{"formula": "Pb4SeS3", "sg": "Cmmm", "xc": "vdW-DF-cx", "theoretical band gap [eV]": 0.4}